Calculated properties

Al1 Co1 Ni1 Ti1 (No. 47); r²SCAN; unit-cell volume (4 atoms): 49.31 Å³
K1 Li2 Rb1 Te4 Zr1 (No. 3); HSE06; unit-cell volume (9 atoms): 323.6 Å³
Ga5 P3 Te3 (No. 7); HSE06; cell volume (22 atoms): 548.0 Å³
Al2 Ga1 In1 N4 (No. 156); PET-MAD-S 1.6 (machine-learned potential); unit cell volume: 95.24 Å³; number of formula units Z: 1
inverse spinel Mg2SnO4 (Imma); MACE-MPA-0 (machine-learned potential); unit cell volume (Z = 4): 335.0 Å³; volume per atom: 11.96 Å³
Ag2CuAl2 (Immm); AM05; unit cell volume: 152.5 Å³; number of atoms in the cell: 10
Mo3 Zr1 (No. 225); PBEsol; cell volume (16 atoms): 262.8 Å³
RhSi31B16P16 (C2); r²SCAN; unit cell volume: 1947 Å³; number of atoms in the cell: 128; volume per atom: 15.21 Å³